Simulation summary

| crystal | symmetry | method | upper bound over lower bound of the lowest forbidden phonon frequency range (DFT-r2SCAN, 1 if there is none) | r2SCAN ZPE [meV atom⁻¹] | S_vib(298 K, r2SCAN) [J/(mol K)] |
|---|---|---|---|---|---|
| TiCa6O8 | Fm-3m | r2SCAN, harmonic | 1 | 59.7 | 280 |
| CuYBaTe3 | Cmcm | r2SCAN+rVV10, harmonic | 1 | 19.1 | 270.0 |
| TaGaAs | P4/nmm | r2SCAN, harmonic | 1 | 31.1 | 97.5 |
| CdAuPd2 | P4/mmm | r2SCAN, harmonic | 1 | 21.7 | 166.0 |
| ordered Cd0.8Zn0.2Te | I-4 | r2SCAN+rVV10, harmonic | 1.08 | 19.8 | 92.4 |
| HfLu2O5 | Pnma | r2SCAN, harmonic | 1 | 59.5 | 187.2 |
| Ru3Co | P6_3/mmc | r2SCAN, harmonic | 1 | 36.5 | 112.4 |
| RuCa2H6 | Fm-3m | r2SCAN, harmonic | 1.62 | 144.8 | 108.0 |